formula & symmetry & theory & result \\
\hline
Bi2 O7 Ti2 & P3_1 & r²SCAN & cell volume (66 atoms) 857.3 Å³ \\
Mn1 Sn1 Te2 & R-3m & r²SCAN+rVV10 & cell volume (hexagonal axes, 12 atoms) 337.2 Å³ \\
Ag2 Cd1 Se1 Si1 Te3 & Cm & r²SCAN+rVV10 & cell volume (Z = 2) 470.7 Å³; volume per atom 29.42 Å³ \\
Au2 Ca8 Ni1 & C2/m & r²SCAN & cell volume 711.7 Å³; number of formula units Z 2; volume per atom 32.35 Å³ \\
B2 O6 Zn3 & Pnnm & r²SCAN & cell volume (22 atoms) 208.8 Å³; volume per atom 9.490 Å³ \\
Ba3 Cd3 Ga6 Li1 Zn2 & C2 & PET-OMAD-S (machine-learned potential) & cell volume 690.7 Å³; number of atoms in the cell 30 \\
Cl2 Pb1 & Fm-3m & MACE-MPA-0 (machine-learned potential) & cell volume (Z = 4) 352.0 Å³ \\
Cu1 Ni1 W1 & Cmmm & SG4 & cell volume (Z = 4) 150.6 Å³ \\
Mn2 N5 Ti3 & P4/nmm & r²SCAN & cell volume 588.0 Å³; number of formula units Z 6 \\
ZnLa2MnO6 & R-3 & MACE-MPA-0 (machine-learned potential) & cell volume (hexagonal axes) 368.0 Å³; number of formula units Z 3; volume per atom 12.27 Å³ \\
Ag1 Sc5 Se8 & F-43m & r²SCAN+D3(BJ)-ATM & cell volume (Z = 4) 1401 Å³ \\
Ge1 Nb1 Ti1 & I4/mmm & GGA-PBEsol & cell volume (Z = 4) 191.9 Å³ \\
Cd2 Cu2 N1 & P4/mmm & PET-OMat-S (machine-learned potential) & cell volume (5 atoms) 81.41 Å³; volume per atom 16.28 Å³ \\
ScAuBe & Pnma & r²SCAN & cell volume 191.9 Å³; number of formula units Z 4 \\
Al1 Ga1 N4 Sc2 & P4/mmm & r²SCAN & cell volume 82.60 Å³; number of formula units Z 1 \\
ZrMoN2 & P-3m1 & GGA-PBE & cell volume 44.74 Å³; number of formula units Z 1 \\
Ag4 Au1 & Immm & optB88-vdW & cell volume (10 atoms) 176.6 Å³ \\
Au1 Co2 Zr2 & Immm & r²SCAN & cell volume (10 atoms) 164.9 Å³; volume per atom 16.49 Å³ \\
Al1 As1 B2 P1 Sb1 & Cm & GGA-PBEsol & cell volume 415.1 Å³; number of formula units Z 4; volume per atom 17.30 Å³ \\
3R-AgInO2 & - & LDA & cell volume (hexagonal axes) 170.2 Å³; number of formula units Z 3 \\
C1 Ge1 V3 & Cmcm & r²SCAN & cell volume 237.8 Å³; number of atoms in the cell 20 \\
Bi1 S2 & C2/m & PET-OMAD-S+D3(BJ) (machine-learned potential) & cell volume 521.8 Å³; number of atoms in the cell 24; volume per atom 21.74 Å³ \\
K3 Sb3 Sc2 & C2/m & r²SCAN & cell volume 589.1 Å³; number of formula units Z 2 \\
Cl4 Cs1 In1 Rb2 & P2/m & SCAN+rVV10 & cell volume (Z = 1) 286.5 Å³ \\